We ran r²SCAN+rVV10 with HSE06 band edges on Fm-3m Al(100) on Pm-3m SrTiO3(100) (remark: this method failed a lab check: a barrier's change between two metals on one substrate) and found that its Ec − EF at the interface is 0.248 eV and its EF − Ev at the interface is 3.09 eV.
When tetragonal ZnIr5Mg2B2 (P4/mbm, no. 127) is calculated with r²SCAN, the imaginary part of the dielectric constant due to interband transitions at 3 eV is 11 and the imaginary part of the dielectric constant due to interband transitions at 5 eV is 9.6.
When MgCdS2 (R3m) (+0.75% biaxial strain in the (0001) plane) is calculated with r²SCAN, the cell volume per atom is 24.2 Å³ per atom.
When tetragonal PdNiCo4Y6 (I4/mmm, no. 139) (+2.4% strain applied along the [100] axis) is calculated with PBEsol, the magnetic moment per atom is 0.18 μ_B/atom.
We ran r²SCAN, from the Fermi surface on hexagonal BeTaB (P6_3/mmc, no. 194) and found that its average plasma frequency is 2.89 eV.
When rhombohedral AuCa2P (R3m, no. 160) is calculated with optB88-vdW (remark: doubtful: the gap is so narrow that the bands may be inverted), the directional harmonic mean hole mass ⟨1/mh*⟩⁻¹ is 1.156 m_e.
We ran r²SCAN+U on Mn3Fe(PO4)6 (R3) and found that its Mn 3d projected DOS at the Fermi level (states/eV per Mn atom) is 0.14, its Fe 3d projected DOS at the Fermi level (states/eV per Fe atom) is 0.047, its P 3p projected DOS at the Fermi level (states/eV per P atom) is 0.005 and its O 2p projected DOS at the Fermi level (states/eV per O atom) is 0.50.
We ran r²SCAN on rhombohedral CrMn2GeS6 (R3, no. 146) and found that its unit-cell parameter a is 6.145 angstrom, its c-axis length is 16.54 angstrom, its calculated density is 3.932 g cm⁻³ and its mean nearest-neighbour distance is 2.414 angstrom.
When cubic RuTlCsF6 (F-43m, no. 216) is calculated with PBEsol (remark: doubtful: the average over energy may be far from the value at the Fermi level itself, and can even change the other way), the density of electronic states g(E) within roughly 0.2 eV on either side of the Fermi level is 0.903 states/eV per atom.
When orthorhombic IrMgO4 (Cmmm, no. 65) is calculated with r²SCAN, the cell volume per atom is 10.8 Å³ per atom.
We ran SCAN+rVV10 on LuZnAl (Imma) (on the lattice of LaZnAl) (remark: doubtful: the average over energy may be far from the value at the Fermi level itself, and can even change the other way) and found that its density of electronic states g(E) within roughly 0.2 eV on either side of the Fermi level is 0.645 states/eV per atom.
We ran r²SCAN on tetragonal PuCaLi2S4 (I-4m2, no. 119) and found that its average partial charge on lithium by Bader partitioning is 0.91 e, its average partial charge on calcium by Bader partitioning is 1.50 e, its average partial charge on plutonium by Bader partitioning is 1.97 e and its average partial charge on sulfur by Bader partitioning is -1.32 e.